DFT results

At the r2SCAN+U level, MnTiGeO6 (P42nm) shows an average Mn Bader charge of 2.07 e, an average Ti Bader charge of 2.43 e, an average Ge Bader charge of 2.58 e and an average O Bader charge of -1.18 e.
At the GFN1-xTB (tight binding) level, 3R-MoSe2 (R3m) (+1% uniaxial strain along [0001]) (remark: doubtful: it relaxed to a cell whose proportions differ from the given one's by over 8%) shows an electron effective mass m* of 0.94 mₑ. As measured, MoSe2 (P63/mmc) has an electron mass of 0.8 m_e (monolayer).
At the r²SCAN level, Ga<sub>4</sub>IrCoY<sub>2</sub> (Amm2) shows a net magnetic moment μ of 0.0 μB per atom.
According to r2SCAN+rVV10, Sr8PdCu2 (C2/m) has a Pd-site V<sub>zz</sub> of -2.43 ×10²¹ V/m², a quadrupole asymmetry parameter for palladium of 0.63, an abs(C<sub>Q</sub>) for Pd of 38.7 MHz, a frequency of the uppermost Pd NQR line of 10.9 MHz, a Cu-site V<sub>zz</sub> of 2.73 ×10²¹ V/m² and a quadrupole asymmetry parameter for copper of 0.99.
According to r2SCAN+rVV10, AuAg<sub>2</sub>FrS<sub>2</sub> (C2/m) has an average atomic basin volume of francium from Bader analysis of 41.0 Å3, an average atomic basin volume of silver from Bader analysis of 25.0 Å3, an average atomic basin volume of gold from Bader analysis of 29.4 Å3 and an average atomic basin volume of sulfur from Bader analysis of 27.1 Å3.
According to LDA, ZnMn<sub>5</sub> (Cmmm) (remark: doubtful: it includes the strain energy of another functional's geometry) has a formation enthalpy of 0.1 eV/atom.
At the r2SCAN+rVV10 level, Cu<sub>5</sub>LiBr<sub>12</sub> (C2/m) shows an energy separation to the next valence band of the same spin of 0.01 eV.
At the optB88-vdW level, PbNiLu (P6<sub>3</sub>mc) (at 2 gigapascals) shows a calculated E<sub>g</sub> of 0.0 eV.
At the r2SCAN with HSE06 band edges level, F on O's site in Zn3O(SO4)2 (P21/m) (site 2e at 0.13 0.25 0.01, in the growth that favours it most) shows a formation energy (charge +1, Fermi level at VBM) of -1.91 eV and a formation energy (charge -1, Fermi level at VBM) of 6.55 eV.
At the r2SCAN and r2SCAN+rVV10 level, GeO (Pmn2<sub>1</sub>) shows a highest polar longitudinal optical phonon frequency of 705 1/cm.
According to r2SCAN0, CaPtF6 (R-3) has a calculated E<sub>g</sub> of 6.3 eV.
According to r²SCAN, AlPtCa (Pbcm) has a bulk modulus of 79 GPa.